Calculated properties

Q: What does r²SCAN give for AgAu$_{6}$ intermetallic in P4/mmm?
A: The PDOS(E$_{F}$) of silver 4d orbitals per eV per atom of Ag is 0.037 and the PDOS(E$_{F}$) of gold 5d orbitals per eV per atom of Au is 0.055.